{"compound": "Ga2PdRu", "space_group": "P4/mmm", "method": "r2SCAN", "elastic stiffness C11 [GPa]": 288, "elastic stiffness C12 [GPa]": 155, "elastic stiffness C13 [GPa]": 132, "elastic stiffness C33 [GPa]": 290, "elastic stiffness C44 [GPa]": 67.7, "elastic stiffness C66 [GPa]": 91.4}